Calculated properties

Ag3Ru4Te8SeCl (Pmn2_1) (gap: HSE06, wavelength: 414, period: 114, width: 34, height: 170) was studied in Meep, on r²SCAN, where its extinction ratio of the wire-grid polariser at a wavelength of 414 nm equals 48.5 dB and its wire-grid polarizer transmittance at 414 nm equals 60 %.